Computed values

DFT (r2SCAN) run on Cu1 Pt2 Zr1 [Pmmn] finished: volume = 15.7 Å³/atom